Computed values

FeCr(PO4)2 (space group R3)
functional: r2SCAN+U
hole effective mass in the ab plane: 38 mₑ

strontium dialuminate (space group C2/c, #15)
functional: r²SCAN
hole eff. mass (c direction): 0.69 mₑ